Sr3TiGe2O9 (P-3m1, trigonal) / r²SCAN / E_hull 31 meV atom⁻¹ / cohesive energy Ec 5.69 eV per atom / D_calc 5.88 g/cm^3
C18H10Cl2N4O4 (P-1) / r2SCAN+rVV10 / E_hull 360 meV atom⁻¹ / cohesive energy Ec 5.26 eV per atom / D_calc 1.77 g/cm^3
Fe2ScOsO8 (Cmmm, orthorhombic) / r2SCAN+U / E_hull 63 meV atom⁻¹ / D_calc 6.00 g/cm^3 / formation enthalpy with spin-orbit coupling -1.907 eV per atom
Cs2CaPuBr6 (Fm-3m, cubic) / r2SCAN+rVV10 / E_hull 29 meV atom⁻¹ / cohesive energy Ec 3.70 eV per atom / D_calc 4.47 g/cm^3
LiMoO2(AsO4) (P2_1, monoclinic) / r²SCAN / E_hull 19 meV atom⁻¹ / cohesive energy Ec 4.87 eV per atom / D_calc 4.01 g/cm^3 [observed: LiMoO2(AsO4) (Pna21): density = 4.35 g/cm³ (directly measured density)]
K3TlCl6 (P2_1/c, monoclinic) / r2SCAN+rVV10 / E_hull 16 meV atom⁻¹ / cohesive energy Ec 3.09 eV per atom / D_calc 3.01 g/cm^3 / formation enthalpy with spin-orbit coupling -1.780 eV per atom
BaSr4Ca15 (P4/mmm, tetragonal) / r²SCAN / E_hull 23 meV atom⁻¹ / cohesive energy Ec 2.00 eV per atom / D_calc 1.93 g/cm^3
LaAg2Cl5 (C2/c) / r2SCAN+rVV10 / E_hull 97 meV atom⁻¹ / cohesive energy Ec 3.82 eV per atom / D_calc 4.15 g/cm^3
Li2CdHfF8 (I-4) / r²SCAN / E_hull 0.0 meV atom⁻¹ / cohesive energy Ec 4.89 eV per atom / D_calc 5.62 g/cm^3 / formation enthalpy with spin-orbit coupling -3.416 eV per atom
Eu2BN2I (R-3m, rhombohedral) / r²SCAN / E_hull 12 meV atom⁻¹ / cohesive energy Ec 5.03 eV per atom / D_calc 5.83 g/cm^3 / formation enthalpy with spin-orbit coupling -1.458 eV per atom [observed: Eu2BN2I (monoclinic): density = 5.57 g/cm³ (X-ray density from lattice parameters)]
Ba2CaPbSe4 (P2/m, monoclinic) / r2SCAN+rVV10 / E_hull 33 meV atom⁻¹ / cohesive energy Ec 4.49 eV per atom / D_calc 5.50 g/cm^3 / formation enthalpy with spin-orbit coupling -1.886 eV per atom
PbAl2Ti2O8 (P-3, trigonal) / r²SCAN / E_hull 86 meV atom⁻¹ / cohesive energy Ec 6.17 eV per atom / D_calc 4.02 g/cm^3 / formation enthalpy with spin-orbit coupling -2.908 eV per atom